First-principles data

[LAK] TlAt (thallium(I) astatide) [Fm-3m, cubic]: unit cell volume = 392.2 Å³, number of atoms in the cell = 8
[MACE-MPA-0 (machine-learned potential)] MgLa2FeSe5S [P1]: unit cell volume (10 atoms) = 240.1 Å³
[DFT (PBEsol)] Ta5WLi4 [Cmmm, orthorhombic]: unit cell volume = 337.4 Å³, number of atoms in the cell = 20
[DFT (r2SCAN)] MgYCu4 [F-43m, cubic]: unit cell volume = 368.4 Å³, number of formula units Z = 4
[MACE-MPA-0 (machine-learned potential)] V5In [Cmmm]: unit cell volume (Z = 2) = 177.4 Å³
[DFT (r2SCAN)] VCoB2 [Amm2]: unit cell volume (Z = 2) = 68.00 Å³, volume per atom = 8.500 Å³
[SOGGA] CsLiPdF6 [P312, trigonal]: unit cell volume (Z = 1) = 155.5 Å³
[DFT (r2SCAN)] Ba3GaN3HF [Pnma, orthorhombic]: unit cell volume = 681.8 Å³, number of formula units Z = 4
[PET-OMat-S (machine-learned potential)] CoFe8 [I4/mmm, tetragonal]: unit cell volume = 191.7 Å³, number of formula units Z = 2
[PET-OMat-S (machine-learned potential)] GeSi5 [P3m1, trigonal]: unit cell volume = 125.3 Å³, number of formula units Z = 1
[PBE+D3(BJ)] CaScNH2 [P-6m2, hexagonal]: unit cell volume = 90.07 Å³, number of formula units Z = 1
[DFT (r2SCAN)] Sr2MgPtO6 [Fm-3m, cubic]: unit cell volume (40 atoms) = 491.2 Å³, volume per atom = 12.28 Å³
[DFT (PBE)] Na2HfMoO6 [R3, rhombohedral]: unit cell volume (hexagonal axes) = 369.9 Å³, number of atoms in the cell = 30
[DFT (r2SCAN)] Mg3CdZn2S6 [P3m1, trigonal]: unit cell volume = 264.8 Å³, number of atoms in the cell = 12
[DFT (PBEsol)] CaGaH5 [P21, monoclinic]: unit cell volume = 141.1 Å³, number of atoms in the cell = 14
[DFT (PBEsol)] La3Co2O7 [I4/mmm, tetragonal]: unit cell volume (24 atoms) = 286.2 Å³